{"compound": "Rb4AgCd3F12", "space_group": "Im-3m", "method": "r²SCAN", "energy above hull [meV/atom]": 19, "cohesive energy [eV/atom]": 3.51, "density [g/cm³]": 4.91}
{"compound": "ordered K0.25Na0.75H", "space_group": "I4/mmm, No. 139", "method": "r²SCAN", "energy above hull [meV/atom]": 42, "cohesive energy [eV/atom]": 1.93, "density [g/cm³]": 1.44}
{"compound": "Ca2PdP2O8", "space_group": "C2/m, No. 12", "method": "r²SCAN", "energy above hull [meV/atom]": 37, "cohesive energy [eV/atom]": 5.50, "density [g/cm³]": 3.66}
{"compound": "C4H14N2O16Se6Zn2", "space_group": "P-1, No. 2", "method": "r²SCAN+rVV10", "energy above hull [meV/atom]": 312, "cohesive energy [eV/atom]": 3.86, "density [g/cm³]": 3.43}
{"compound": "VSeBr", "space_group": "C2/m", "method": "r²SCAN+rVV10", "energy above hull [meV/atom]": 0.0, "cohesive energy [eV/atom]": 4.13, "density [g/cm³]": 4.98}
{"compound": "HgCuSBr", "space_group": "Pbam, No. 55", "method": "r²SCAN", "energy above hull [meV/atom]": 17, "cohesive energy [eV/atom]": 2.55, "density [g/cm³]": 6.58, "formation energy with spin-orbit coupling [eV/atom]": -0.390, "expt.": "HgCuSBr (orthorhombic): density 6.6 g/cm³ (298 K, calculated from X-ray cell)"}
{"compound": "TiAl2Ca3Si3O13F2", "space_group": "P-1, No. 2", "method": "r²SCAN", "energy above hull [meV/atom]": 4, "cohesive energy [eV/atom]": 6.35, "density [g/cm³]": 3.47}
{"compound": "PbSrCs2Br6", "space_group": "P4/mmm, No. 123", "method": "r²SCAN+rVV10", "energy above hull [meV/atom]": 43, "cohesive energy [eV/atom]": 3.40, "density [g/cm³]": 4.20, "formation energy with spin-orbit coupling [eV/atom]": -1.824}